Computed values

Compound, Space group, Case, Functional, Remark, Result
Co34Fe23Ta18P25 glass (at.%), -, -, DFT-r2SCAN, a learned potential made the glass, mass density (ρ) 9.86 g/cm^3
BrHgInS, No. 156, -, r2SCAN+rVV10 shifted to the HSE06 gap, -, theoretical E_onset − Eg 0.07 eV; direct absorption onset at α = 10 μm⁻¹ 3.34 eV; direct absorption coefficient at 589 nm 1.4 per μm; maximum theoretical PV efficiency for a 0.5-micrometer-thick absorber (direct absorption only) 20.0 %
CaLa2Se4, No. 10, absolute temperature 600 K, r2SCAN+rVV10, -, median group velocity vg of the heat carriers in the most thermally resistive direction 1.2 km s⁻¹; median heat-carrier lifetime in the least thermally conductive direction 6.8 ps
sulvanite-type copper vanadium selenide, -, absolute temperature 600 K, DFT-r2SCAN, -, cubic-to-harmonic force ratio in percent at classical thermal displacements 27; percentage of the inverse lifetime of heat-carrying phonons due to four-phonon collisions 21; percentage of lattice thermal conductivity from wave-like tunnelling 3
wurtzite AlN, P63mc, Ca on Al's site next to Ge on Al's site, DFT-HSE06, -, "Eb ((Ca_Al-Ge_Al)[2+] formed from Ca_Al[+] + Ge_Al[+], energy released on pairing) -0.14 eV; Eb ((Ca_Al-Ge_Al)[+] formed from Ca_Al[0] + Ge_Al[+], energy released on pairing) 0.22 eV; Eb ((Ca_Al-Ge_Al)[0] formed from Ca_Al[-] + Ge_Al[+], energy released on pairing) 0.59 eV; Eb ((Ca_Al-Ge_Al)[2-] formed from Ca_Al[-] + Ge_Al[-], energy released on pairing) -0.15 eV"
Si0.52Al0.34La0.14O1.51N0.17 glass, -, -, r2SCAN+rVV10, a learned potential made the glass, mass density (ρ) 3.260 g/cm^3; Young's modulus 90.384 GPa; mean cationic coordination number ⟨CN⟩ 4.464; average bond length 1.885 angstrom; energy of formation -2.949 eV/atom
GaO12P3Zr2, No. 167, -, DFT-HSE06, -, theoretical energy gap 5.74 eV
GaZn3Zr2, No. 69, -, DFT-r2SCAN, -, formation energy per atom -0.47 eV/atom